DFT results

* Ca2 Cs3 Np1 S6 in C2/m: r²SCAN+rVV10 volume magnetization μ0M 0.067 T
* Ni1 Sc6 Sn2 in P6̄2m: DFT (r2SCAN) volume magnetization μ0M 0.23 T, spin polarisation at the Fermi level 42 %
* BaCeSn2S6 in Pmc21: DFT (r2SCAN) volume magnetization μ0M 0.044 T, spin polarisation at the Fermi level 76 %
* Al1 Hf1 Ir1 V1 in F4̄3m: DFT (r2SCAN) volume magnetization μ0M 0.55 T
* Ac1 Al2 Cr1 O6 in C2/c: r²SCAN+U volume magnetization μ0M 0.29 T
* Fr3Ni2O4 in P21/m: r²SCAN+U volume magnetization μ0M 0.062 T
* Cr1 Fe1 Ge1 Se4 in P4₁22: DFT (r2SCAN) volume magnetization μ0M 0.48 T, spin polarisation at the Fermi level -7 %
* WMo3Fe8 in R3m: DFT (r2SCAN) volume magnetization μ0M 1.57 T, spin polarisation at the Fermi level 30 %
* Co3 Ir1 Ni3 in P6₃/m: DFT (r2SCAN) volume magnetization μ0M 1.29 T, spin polarisation at the Fermi level -72 %
* Ge1 Mg1 Sc1 in P6̄2m: DFT (r2SCAN) volume magnetization μ0M 0.19 T, spin polarisation at the Fermi level 41 %
* K4CaCe3S8 in R-3m: r²SCAN+rVV10 volume magnetization μ0M 0.054 T, spin polarisation at the Fermi level 100 %
* La10 Ni1 Sb5 in Pmc2₁: r²SCAN+rVV10 volume magnetization μ0M 0.054 T, spin polarisation at the Fermi level -2 %
* Tl2WOF5 in I4mm: r²SCAN+U+rVV10 volume magnetization μ0M 0.074 T
* F4 Hg1 Yb1 in P4/mmm: DFT (r2SCAN) volume magnetization μ0M 0.093 T, spin polarisation at the Fermi level -80 %
* As4 Co1 Ni3 Y2 in P4̄m2: DFT (r2SCAN) volume magnetization μ0M 0.11 T, spin polarisation at the Fermi level 35 %
* Co1 Fe1 Rh1 in I4mm: DFT (r2SCAN) volume magnetization μ0M 1.85 T, spin polarisation at the Fermi level -56 %